First-principles data

| compound | functional | unit cell volume (Z = 2) [Å³] |
|---|---|---|
| bilayer nickelate La326 | DFT-HSE06 | 300.8 |